DFT results

| compound | theory | remark | conduction offset (film less substrate) [eV] |
|---|---|---|---|
| CuCl(110)/Si(110) interface, coincidence cell 2 | r²SCAN+rVV10 with dielectric-dependent hybrid r²SCAN band edges | this method missed its lab check | 1.47 |